{"compound": "CoCu4Al5", "space_group": "C2/m, #12", "method": "PBEsol", "unit cell volume (20 atoms) [Å³]": 266.0}
{"compound": "Ag2In2STe3", "space_group": "C2", "method": "PET-OMat-S (machine-learned potential)", "conventional cell volume [Å³]": 516.6, "number of atoms in the cell": 16}
{"compound": "Si3C5", "space_group": "P-43m, #215", "method": "MACE-MPA-0 (machine-learned potential)", "conventional cell volume [Å³]": 75.49, "number of formula units Z": 1, "volume per atom [Å³]": 9.437}
{"compound": "Ni2SiTe4", "space_group": "P-3m1, #164", "method": "r2SCAN+rVV10", "unit cell volume (Z = 9) [Å³]": 1381}
{"compound": "AuAg", "space_group": "P-6m2, #187", "method": "r2SCAN", "volume of the unit cell [Å³]": 42.76, "number of formula units Z": 1}
{"compound": "SrMg5Ni2", "space_group": "C2/m, #12", "method": "PBEsol", "unit cell volume [Å³]": 340.2, "number of atoms in the cell": 16}
{"compound": "Sn3Ge3Si2", "space_group": "Pmm2", "method": "GFN1-xTB (tight binding)", "cell volume V (8 atoms) [Å³]": 213.9}
{"compound": "PdCo", "space_group": "R-3m, #166", "method": "MEAM (force field)", "remark": "not the ground state", "unit cell volume (hexagonal axes, Z = 3) [Å³]": 78.96}
{"compound": "WC-type ruthenium monoboride", "method": "PET-OMat-S (machine-learned potential)", "unit cell volume [Å³]": 20.29, "number of formula units Z": 1, "volume per atom [Å³]": 10.15}
{"compound": "stannic pyrophosphate", "space_group": "P21/c, #14", "method": "HSE06", "unit-cell volume (40 atoms) [Å³]": 533.2, "volume per atom [Å³]": 13.33}
{"compound": "HfZr2NbO8", "space_group": "I-4, #82", "method": "MACE-MPA-0 (machine-learned potential)", "unit cell volume (Z = 2) [Å³]": 276.2, "volume per atom [Å³]": 11.51}
{"compound": "wurtzite gallium monophosphide", "method": "r2SCAN", "conventional cell volume [Å³]": 81.01, "number of atoms in the cell": 4, "volume per atom [Å³]": 20.25}
{"compound": "C6H6I2N2O", "space_group": "P-1, #2", "method": "r2SCAN+D3(BJ)", "cell volume V (34 atoms) [Å³]": 447.5}
{"compound": "Cs2GeI6", "space_group": "Fm-3m, #225", "method": "PBE", "unit cell volume [Å³]": 1653, "number of atoms in the cell": 36}
{"compound": "Ba2SnPbO6", "space_group": "C2/m, #12", "method": "PBEsol", "cell volume V (20 atoms) [Å³]": 296.8}
{"compound": "Hf3C2", "space_group": "R-3m, #166", "method": "PBEsol", "unit cell volume (hexagonal axes, 15 atoms) [Å³]": 218.4}
{"compound": "PmHO", "space_group": "R-3m, #166", "method": "r2SCAN", "cell volume (hexagonal axes, Z = 6) [Å³]": 254.9, "volume per atom [Å³]": 14.16}
{"compound": "Ge2Se3", "space_group": "P-3m1", "method": "optB86b-vdW", "unit-cell volume (5 atoms) [Å³]": 111.0}
{"compound": "HgIF", "space_group": "R3m, #160", "method": "r2SCAN+rVV10", "unit cell volume (hexagonal axes, 9 atoms) [Å³]": 231.8}
{"compound": "Rb2NbBr6", "space_group": "Fm-3m", "method": "r2SCAN", "volume of the conventional unit cell [Å³]": 1193, "number of atoms in the cell": 36, "volume per atom [Å³]": 33.13}
{"compound": "ScInAlGaN4", "space_group": "Imma, #74", "method": "PBEsol", "unit-cell volume [Å³]": 331.5, "number of formula units Z": 4, "volume per atom [Å³]": 10.36}
{"compound": "AsS2", "space_group": "C2, #5", "method": "rVV10", "volume of the conventional unit cell [Å³]": 567.8, "number of atoms in the cell": 24}
{"compound": "In4Ag3AuAs8", "space_group": "P-1, #2", "method": "PBEsol", "conventional cell volume (16 atoms) [Å³]": 346.8}
{"compound": "NdGaGe", "space_group": "P-6m2, #187", "method": "PBE", "remark": "not the ground state", "volume of the unit cell (Z = 1) [Å³]": 68.47}